r²SCAN run on rhombohedral Pt3AuAs8 (#148) finished: formation energy relative to the convex hull = 32 meV per atom, E_coh = 4.04 eV per atom, Fermi-level density of states = 0.33 per eV per atom, band-structure Sommerfeld coefficient γ_band = 9.4 mJ/(mol K²), theoretical density = 10.25 g cm⁻³, formation energy with SOC = -0.423 eV per atom